{"compound": "rhombohedral WMgF6", "space_group": "R-3", "method": "r2SCAN+U", "C11 [GPa]": 36.5, "C12 [GPa]": -2.8, "C13 [GPa]": 21.6, "C33 [GPa]": 87.8, "C44 [GPa]": 37.6, "C14 [GPa]": -21.1}
{"compound": "(010)-oriented orthorhombic Ba3CO3Cl4 surface", "space_group": "Pnma", "system": "top layer Cl, then Ba and O", "method": "r²SCAN", "bulk CBM minus lowest unoccupied surface-state energy [eV]": 0.57, "isotropic surface stress f (tensile positive) [N/m]": -0.1}
{"compound": "Sr3Ag4Ga2", "space_group": "C2/m", "method": "r²SCAN", "V/N [Å³/atom]": 25.6}
{"compound": "orthorhombic TiTl3F6", "space_group": "Immm", "method": "r2SCAN+U shifted to the HSE06 gap", "computed offset of the absorption onset above the band gap [eV]": 3.34, "lowest photon energy with direct absorption coefficient α_dir ≥ 10 μm⁻¹ [eV]": 5.43, "α_dir(589 nm) [per μm]": 0.15, "ideal solar cell efficiency η (thickness L = 0.5 μm, direct absorption) [%]": 9.3}
{"compound": "monoclinic C20H10F6", "space_group": "C2/c", "method": "r2SCAN+rVV10", "computed smallest direct gap [eV]": 2.37}
{"compound": "TlAcFe2O6", "space_group": "Imm2", "method": "r2SCAN+U", "computed band gap [eV]": 0.85}
{"compound": "(001)-oriented pseudobrookite magnesium dititanate surface", "system": "top layer half a plane of MgO, then O, from the bulk band edges", "method": "HSE", "E_vac − E_VBM [eV]": 7.07}
{"compound": "pyrite-type ruthenium disulphide", "system": "Ru vacancy, Δμ at the growth limit of lowest defect ΔHf", "method": "r2SCAN with HSE06 band edges", "defect formation energy of the -2 charge state for EF at the valence band edge [eV]": 4.20}
{"compound": "NiCoF4", "space_group": "Cmmm", "method": "r2SCAN+U", "per-axis rms displacement of Ni atoms from equilibrium at 298 K [Å]": 0.077, "per-axis rms displacement of Co atoms from equilibrium at 298 K [Å]": 0.079, "per-axis rms displacement of F atoms from equilibrium at 298 K [Å]": 0.104}
{"compound": "monoclinic Mn3SiS2F6", "space_group": "C2", "method": "r2SCAN+U", "bulk modulus B0 [GPa]": 64}
{"compound": "ZrMnCo2Ir2Al2", "space_group": "P-4m2", "method": "r²SCAN", "mean ε2 over 800–2500 nm (interband only, no Drude term)": 19}
{"compound": "orthorhombic CrSr2N3", "space_group": "Cmcm", "method": "r²SCAN", "Cr 3d PDOS per atom integrated over occupied states": 4.4, "occupied Cr 3d band center relative to the Fermi level [eV]": -4.64, "N 2p PDOS per atom integrated over occupied states": 4.3, "occupied N 2p band center relative to the Fermi level [eV]": -4.01}
{"compound": "tetragonal B2NP", "space_group": "P-4m2", "method": "HSE", "computed min. direct gap [eV]": 2.240}
{"compound": "LaAl7V6O18", "space_group": "R-3", "method": "HSE", "net magnetic moment μ [μB per atom]": 0.00}
{"compound": "Ca4Bi2O", "space_group": "I4/mmm", "method": "HSE", "computed min. direct gap [eV]": 1.811}
{"compound": "Sr2NiRhSn4", "space_group": "Amm2", "method": "r²SCAN", "EFG Vzz (Ni) [×10²¹ V/m²]": 1.72, "η of the EFG at Ni": 0.44, "magnitude of the Ni quadrupole coupling constant [MHz]": 6.75, "position of the highest-frequency peak in the nickel NQR spectrum [MHz]": 3.48, "EFG Vzz (Rh) [×10²¹ V/m²]": -3.47, "η of the EFG at Rh": 0.26}